Simulation summary

At the r²SCAN level, KNa₂AuO₂ (Pnnm) shows an enthalpy of formation of -1.21 eV per atom.